First-principles data

crystal, symmetry, system, functional, result
Zr2NbAg, "P4/mmm, no. 123", -, r2SCAN-L, volume 20 Å³/atom
MgHfRhIn, P4mm, "(100) surface, ending in RhIn over MgHf", DFT-r2SCAN, work function 4.1 eV